DFT results

At the DFT-PBE level, hexagonal SrPtAs in P6_3/mmc shows a unit cell volume of 145.4 Å³ and a number of formula units Z of 2. According to PET-OMat-S (machine-learned potential), CuCr2O4 in Fd-3m has a unit cell volume of 603.8 Å³, a number of atoms in the cell of 56 and a volume per atom of 10.78 Å³. According to PET-MAD-S 1.6 (machine-learned potential), monoclinic Pt2CuAgBi4 in P2/m has a unit cell volume (Z = 1) of 187.4 Å³. According to vdW-DF3-opt2, monoclinic TiCl4 in P2_1/c has a unit cell volume (20 atoms) of 568.6 Å³. According to optB86b-vdW, tetragonal Mg4CuGa in I422 has a unit cell volume (Z = 2) of 227.6 Å³. According to PET-OMAD-S (machine-learned potential), orthorhombic GaAlIn2SbAs3 in Pmm2 has a unit cell volume (8 atoms) of 214.6 Å³. At the r²SCAN+rVV10 level, monoclinic HgTi2Se4 in C2/m shows a unit cell volume (14 atoms) of 381.5 Å³. At the MACE-MPA-0 (machine-learned potential) level, orthorhombic VCo in Cmmm shows a unit cell volume (Z = 2) of 46.83 Å³. According to DFT-r2SCAN, orthorhombic BaI2 has a unit cell volume of 518.5 Å³ and a number of formula units Z of 4. According to BLYP, monoclinic Rb2Au2SeS5 in C2 has a unit cell volume of 632.0 Å³ and a number of formula units Z of 2. According to DFT-r2SCAN, tetragonal Li4Mg2AlSi in P-4m2 has a unit cell volume of 136.9 Å³ and a number of formula units Z of 1. According to DFT-PBEsol, HfZrTi2N4 in P4mm has a unit cell volume of 84.66 Å³ and a number of formula units Z of 1. According to r²SCAN+rVV10, rhombohedral BSe in R-3m has a unit cell volume (hexagonal axes, 12 atoms) of 195.2 Å³ and a volume per atom of 16.27 Å³. According to DFT-r2SCAN, orthorhombic Ta2AgZn in Cmm2 has a unit cell volume (Z = 2) of 134.5 Å³ and a volume per atom of 16.81 Å³. At the r²SCAN+D3 level, CdCl2-type NiI2 in R-3m shows a unit cell volume (hexagonal axes, Z = 3) of 264.6 Å³. At the PET-OMat-S (machine-learned potential) level, hexagonal Zr3NiAgCuAl3 in P-6 shows a unit cell volume of 155.2 Å³, a number of formula units Z of 1 and a volume per atom of 17.24 Å³. At the DFT-r2SCAN level, NaLaHf2O6 in I-42m shows a unit cell volume of 263.4 Å³ and a number of atoms in the cell of 20. At the DFT-r2SCAN level, cubic Sc3Ga5O12 in Ia-3d shows a unit cell volume of 1706 Å³, a number of formula units Z of 8 and a volume per atom of 10.66 Å³. At the DFT-r2SCAN level, hexagonal ThAl2 in P6/mmm shows a unit cell volume of 70.26 Å³ and a number of formula units Z of 1. At the DFT-PBEsol level, cubic Ba2AuAs in Fm-3m shows a unit cell volume (Z = 4) of 481.4 Å³. At the DFT (LDA) level, orthorhombic LiGaSSe in I2_12_12_1 shows a unit cell volume of 332.0 Å³ and a number of atoms in the cell of 16. According to PET-MAD-S 1.6 (machine-learned potential), monoclinic SiGe5N8 in Cc has a unit cell volume of 670.8 Å³ and a number of formula units Z of 4. According to DFT-r2SCAN, tetragonal Nb5MoSn2 in P-4m2 has a unit cell volume (8 atoms) of 145.8 Å³. According to r²SCAN+rVV10, monoclinic RbScSe2 in C2/c has a unit cell volume of 2118 Å³, a number of formula units Z of 16 and a volume per atom of 33.10 Å³.